[CHGNet 0.3.0 (machine-learned potential)] La8N4S3Se3 (No. 6): conventional cell volume = 466.2 Å³, number of formula units Z = 1
[r²SCAN] Sc4PtZnAlGa (No. 160): volume of the conventional unit cell (hexagonal axes, 24 atoms) = 448.0 Å³
[r²SCAN] intermetallic Sc2AlIn (No. 225): unit cell volume = 333.1 Å³, number of formula units Z = 4, volume per atom = 20.82 Å³
[BLYP] Pb2(VO)3(SeO3)5 (No. 62) (remark: it relaxed far from the starting structure): unit cell volume (112 atoms) = 1866 Å³
[WC] ordered Hf1.5Ti0.5NbN3 (No. 164): unit-cell volume (12 atoms) = 130.3 Å³, volume per atom = 10.86 Å³
[PET-OMat-S (machine-learned potential)] Mg2SSe (P-4m2): unit cell volume = 99.89 Å³, number of atoms in the cell = 4
[PBEsol] ordered SnS0.2Se0.4Te0.4 (No. 166): unit cell volume (hexagonal axes, 30 atoms) = 824.4 Å³
[PBEsol] PtAgCu2 (I4/mmm): cell volume V = 108.5 Å³, number of formula units Z = 2
[r²SCAN] Fe2Ru6AlSi3 (iron ruthenium aluminum silicide) (No. 123): cell volume V = 152.8 Å³, number of formula units Z = 1, volume per atom = 12.73 Å³
[r²SCAN] Hf6In2N (Fm-3m): volume of the unit cell = 698.8 Å³, number of atoms in the cell = 36
[PBEsol] CaSnS3 (calcium tin sulfide) (No. 63): unit-cell volume (20 atoms) = 422.1 Å³
[r²SCAN] intermetallic WNbRuNi (No. 47): cell volume V = 57.39 Å³, number of formula units Z = 1
[r²SCAN] LaBi2O4Cl (No. 166): unit cell volume (hexagonal axes, Z = 3) = 436.8 Å³
[SevenNet-l3i5 (machine-learned potential)] rhombohedral CsGeCl3 (R3m): unit cell volume (hexagonal axes) = 520.8 Å³, number of formula units Z = 3
[r²SCAN] Li6NBr3 (No. 225): cell volume V (40 atoms) = 719.6 Å³
[PBE] LaMoSb3 (lanthanum molybdenum antimonide) (No. 57): unit cell volume (20 atoms) = 523.3 Å³